[r²SCAN] Rh3Pt in I4/mmm, No. 139: modulus of rigidity = 143 GPa, Young's modulus E = 366 GPa
[r²SCAN] Zn2TaN3 in Cmc2_1, No. 36: modulus of rigidity = 60.4 GPa, Young's modulus E = 161 GPa, lateral contraction ratio ν = 0.33, ρ = 7.78 g cm⁻³, modulus of hydrostatic compression = 156 GPa, Ranganathan–Ostoja-Starzewski anisotropy index = 0.03